First-principles data

compound & space group & theory & result \\
\hline
orthorhombic Sr$_3$Ca$_4$ & Immm & DFT (r2SCAN) & nearest-neighbour Sr–Ca distance 4.01 Å \\
Rh3AuB & R-3m & DFT (r2SCAN) & nearest-neighbour Rh–B distance 2.10 Å; nearest-neighbour Rh–Au distance 2.76 Å \\
monoclinic MgH$_2$P$_2$O$_7$ & C2/c & DFT (r2SCAN) & nearest-neighbour H–O distance 1.01 Å; nearest-neighbour P–O distance 1.48 Å; nearest-neighbour Mg–O distance 1.98 Å \\
Ca4Al3Si & Pmm2 & DFT (r2SCAN) & nearest-neighbour Al–Si distance 2.57 Å; Al–Al nearest-neighbor distance 2.61 Å; nearest-neighbour Ca–Al distance 3.20 Å; nearest-neighbour Ca–Si distance 3.21 Å \\
Zr3Zn3N & Fd-3m & DFT (r2SCAN) & nearest-neighbour Zr–N distance 2.26 Å; Zn–Zn nearest-neighbor distance 2.59 Å \\
orthorhombic ZnGa$_4$ & Fmmm & DFT (r2SCAN) & Ga–Ga nearest-neighbor distance 2.69 Å; Zn–Zn nearest-neighbor distance 2.69 Å \\
orthorhombic yttrium borate & Ama2 & DFT (r2SCAN) & nearest-neighbour B–O distance 1.37 Å; nearest-neighbour Y–O distance 2.25 Å \\
monoclinic TlAg$_5$F$_6$ & C2/m & DFT (r2SCAN) & nearest-neighbour Ag–F distance 2.41 Å; nearest-neighbour Tl–F distance 2.61 Å \\
Chevrel phase CeMo$_6$S$_8$ & - & DFT (r2SCAN) & nearest-neighbour Mo–S distance 2.40 Å; nearest-neighbour Ce–S distance 2.79 Å \\
monoclinic silver thioantimonite & P2$_1$/c & DFT (r2SCAN) & nearest-neighbour Ag–S distance 2.43 Å; nearest-neighbour Sb–S distance 2.45 Å \\
Fe6Al5Ge & P2/m & DFT (r2SCAN) & nearest-neighbour Fe–Al distance 2.57 Å; nearest-neighbour Fe–Ge distance 2.58 Å \\
LiRaFeF6 & P312 & r²SCAN+U & nearest-neighbour Fe–F distance 1.94 Å; nearest-neighbour Li–F distance 2.03 Å; nearest-neighbour Ra–F distance 2.69 Å \\
rhombohedral Sc$_4$PdCu$_2$Zn & R$\bar{3}$m & DFT (r2SCAN) & nearest-neighbour Sc–Cu distance 2.78 Å; nearest-neighbour Sc–Pd distance 2.81 Å; nearest-neighbour Sc–Zn distance 2.85 Å \\
triclinic Ag$_2$Te$_2$Se & P$\bar{1}$ & r²SCAN+rVV10 & nearest-neighbour Te–Se distance 2.62 Å; nearest-neighbour Ag–Se distance 2.68 Å; nearest-neighbour Ag–Te distance 2.70 Å \\
CoPt2Zn & Cmmm & DFT (r2SCAN) & nearest-neighbour Co–Pt distance 2.65 Å; nearest-neighbour Pt–Zn distance 2.65 Å \\
monoclinic Pd$_6$Pt$_2$Cu & C2/m & DFT (r2SCAN) & Pd–Pd nearest-neighbor distance 2.64 Å; nearest-neighbour Pd–Cu distance 2.65 Å; Pt–Pt nearest-neighbor distance 2.69 Å \\
CaInSn2Te4 & P2/m & r²SCAN+rVV10 & nearest-neighbour In–Te distance 3.14 Å; nearest-neighbour Ca–Te distance 3.15 Å; nearest-neighbour Sn–Te distance 3.16 Å \\
Y6IrSn2 & P-62m & DFT (r2SCAN) & nearest-neighbour Y–Ir distance 2.92 Å; nearest-neighbour Y–Sn distance 3.18 Å \\
orthorhombic Ca$_2$GaAlO$_5$ & Ima2 & DFT (r2SCAN) & nearest-neighbour Ga–O distance 1.82 Å; nearest-neighbour Al–O distance 1.88 Å; nearest-neighbour Ca–O distance 2.30 Å \\
rhombohedral KBa$_2$Zn$_3$F$_{12}$ & R$\bar{3}$m & DFT (r2SCAN) & nearest-neighbour Zn–F distance 1.94 Å; nearest-neighbour Ba–F distance 2.51 Å; nearest-neighbour K–F distance 2.68 Å \\
orthorhombic ordered Ta$_{1.5}$Nb$_{0.5}$Co & Fmm2 & DFT (r2SCAN) & Co–Co nearest-neighbor distance 2.49 Å; nearest-neighbour Ta–Co distance 2.59 Å; nearest-neighbour Nb–Co distance 2.61 Å \\
monoclinic FeCo$_3$Ir & C2/m & DFT (r2SCAN) & Co–Co nearest-neighbor distance 2.47 Å; nearest-neighbour Co–Ir distance 2.54 Å; nearest-neighbour Fe–Co distance 2.54 Å \\
Ag2Zn4Ga & C2/m & DFT (r2SCAN) & nearest-neighbour Ag–Ga distance 2.61 Å; Zn–Zn nearest-neighbor distance 2.63 Å \\
tetragonal LaScMnGe$_2$ & I$\bar{4}$m2 & DFT (r2SCAN) & Ge–Ge nearest-neighbor distance 2.61 Å; nearest-neighbour Mn–Ge distance 2.70 Å; nearest-neighbour Sc–Ge distance 2.70 Å; nearest-neighbour La–Ge distance 3.32 Å \\